Computed values

r2SCAN meta-GGA predicts that Ge5Ir3Y2 (No. 72) has an elastic constant (C11) of 235 GPa, an elastic constant (C12) of 123 GPa, an elastic constant (C13) of 118 GPa, an elastic constant (C22) of 257 GPa, an elastic constant (C23) of 109 GPa and an elastic constant (C33) of 196 GPa.
r2SCAN meta-GGA predicts that CdHgSr (No. 187) has a permittivity at 633 nm (ε1) of -12 and a permittivity at 633 nm (ε2) of 11.
r2SCAN meta-GGA gives Mg4Al3 (P6/mmm) a volume of 19.9 Å³/atom.
r2SCAN+SOC gives As2GdK3S8 (No. 15) a spin magnetisation of 0.22 T.